Computed values

crystal; symmetry; system; functional; result
Na2LiAlAs2; Cmce; -; r²SCAN; "Al quadrupolar coupling constant C_Q (absolute value) 0.602 MHz; highest pure quadrupole resonance frequency of aluminum 0.178 MHz"
Al1 O4 V1(010); P-1, triclinic; O-terminated, with AlVO (out of Al2VO2), O and O beneath, from the bulk band edges; HSE06; CBM depth below vacuum 3.93 eV